First-principles data

r²SCAN gives Cd6BeCoCr16S32 in Pmm2 a cell volume V (56 atoms) of 1051 Å³.

r²SCAN gives the Mn-Ni-Cu compound Mn2Ni2Cu in I4mm a volume of the conventional unit cell of 121.5 Å³ and a number of formula units Z of 2.

r²SCAN predicts that Zr3Ge (zirconium germanide) in Cmcm has a conventional cell volume of 341.0 Å³ and a number of formula units Z of 4.

r2SCAN+rVV10 gives BaMgP2 in Pnma a unit cell volume (Z = 4) of 414.1 Å³ and a volume per atom of 25.88 Å³.

r²SCAN gives GaHfZr2N4 (gallium hafnium zirconium nitride) in P2/m a unit cell volume of 91.35 Å³ and a number of formula units Z of 1.

HSE06 predicts that TlPS3 in Immm has a volume of the unit cell (20 atoms) of 539.0 Å³.

HSE06 predicts that LuIrTeO6 in P312 has a cell volume V of 110.6 Å³, a number of atoms in the cell of 9 and a volume per atom of 12.29 Å³.

r²SCAN predicts that K3Yb(PO4)2 in C2/m has a unit cell volume of 413.6 Å³, a number of formula units Z of 2 and a volume per atom of 14.77 Å³.